Simulation summary

compound  symmetry  method  remark  total magnetic moment per formula unit [μB]
tetragonal InPt2Y2Gd3  No. 121  r²SCAN  the magnetic order is undecided  8.21
monoclinic Ta24AuBa5O66  No. 5  r²SCAN  the magnetic order is undecided  1.00
η-Mn3N2  I4/mmm  PBEsol  -  0.00
GdZn3As3  P63/mmc  r²SCAN  -  0.00